MnAlW2O8 (P-1); r2SCAN+U; number of 3d electrons per manganese atom in filled states: 5.1; occupied Mn 3d band centre relative to the VBM: -2.98 eV; number of 3p electrons per aluminum atom in filled states: 0.6; occupied Al 3p band centre relative to the VBM: -6.52 eV; number of 5d electrons per tungsten atom in filled states: 3.1; occupied W 5d band centre relative to the VBM: -5.91 eV
Ca2Au3Ga4Ge (P-4m2); r²SCAN; number of 4s electrons per germanium atom in filled states: 1.4; centre of gravity of the occupied Ge 4s states with respect to the Fermi energy: -8.47 eV; number of 4p electrons per germanium atom in filled states: 2.9; centre of gravity of the occupied Ge 4p states with respect to the Fermi energy: -3.81 eV
TiVWAl (F-43m); r²SCAN; number of 3d electrons per titanium atom in filled states: 2.9; centre of gravity of the occupied Ti 3d states with respect to the Fermi energy: -2.04 eV; number of 3d electrons per vanadium atom in filled states: 3.9; centre of gravity of the occupied V 3d states with respect to the Fermi energy: -1.85 eV; number of 5d electrons per tungsten atom in filled states: 5.1; centre of gravity of the occupied W 5d states with respect to the Fermi energy: -2.28 eV
La2PrNdO4Se3 (Amm2); r²SCAN; number of 5d electrons per lanthanum atom in filled states: 1.3; occupied La 5d band centre relative to the VBM: -3.11 eV; number of 4f electrons per lanthanum atom in filled states: 0.2; occupied La 4f band centre relative to the VBM: -2.28 eV; number of 5d electrons per praseodymium atom in filled states: 1.3; occupied Pr 5d band centre relative to the VBM: -3.15 eV
BaAu8Bi3 (P3m1); r²SCAN; number of 6p electrons per bismuth atom in filled states: 3.3; centre of gravity of the occupied Bi 6p states with respect to the Fermi energy: -3.18 eV
La2OCl3 (C2/m); r2SCAN+rVV10; number of 5d electrons per lanthanum atom in filled states: 1.4; occupied La 5d band centre relative to the VBM: -4.43 eV; number of 4f electrons per lanthanum atom in filled states: 0.2; occupied La 4f band centre relative to the VBM: -3.73 eV; number of 2p electrons per oxygen atom in filled states: 4.7; occupied O 2p band centre relative to the VBM: -4.92 eV
CsLiCoI4 (P21/m); r2SCAN+U+rVV10; number of 5p electrons per cesium atom in filled states: 6.0; occupied Cs 5p band centre relative to the VBM: -7.96 eV; number of 3d electrons per cobalt atom in filled states: 7.3; occupied Co 3d band centre relative to the VBM: -4.07 eV; number of 5p electrons per iodine atom in filled states: 5.6; occupied I 5p band centre relative to the VBM: -1.77 eV
Zr10Ga6N (P-31m); r²SCAN; number of 2p electrons per nitrogen atom in filled states: 4.1; centre of gravity of the occupied N 2p states with respect to the Fermi energy: -4.53 eV
C20H12FeN8Pd (P-1); r2SCAN+rVV10; number of 3d electrons per iron atom in filled states: 6.5; occupied Fe 3d band centre relative to the VBM: -1.06 eV; number of 4d electrons per palladium atom in filled states: 8.8; occupied Pd 4d band centre relative to the VBM: -3.76 eV; number of 2p electrons per carbon atom in filled states: 2.6; occupied C 2p band centre relative to the VBM: -5.57 eV
K2MnBr6 (P21/c); r2SCAN+U+rVV10; number of 3p electrons per potassium atom in filled states: 6.0; occupied K 3p band centre relative to the VBM: -12.15 eV; number of 3d electrons per manganese atom in filled states: 5.2; occupied Mn 3d band centre relative to the VBM: -3.97 eV; number of 4p electrons per bromine atom in filled states: 5.5; occupied Br 4p band centre relative to the VBM: -1.60 eV
Nb2Ni2Pt (P4/mbm); r²SCAN; number of 4d electrons per niobium atom in filled states: 4.3; centre of gravity of the occupied Nb 4d states with respect to the Fermi energy: -2.97 eV; number of 3d electrons per nickel atom in filled states: 8.7; centre of gravity of the occupied Ni 3d states with respect to the Fermi energy: -2.76 eV; number of 5d electrons per platinum atom in filled states: 8.9; centre of gravity of the occupied Pt 5d states with respect to the Fermi energy: -4.06 eV
C16H10FNOS (P-1); r2SCAN+rVV10; number of 2p electrons per carbon atom in filled states: 2.8; occupied C 2p band centre relative to the VBM: -4.55 eV; number of 1s electrons per hydrogen atom in filled states: 0.7; occupied H 1s band centre relative to the VBM: -5.57 eV; number of 2p electrons per oxygen atom in filled states: 4.6; occupied O 2p band centre relative to the VBM: -3.14 eV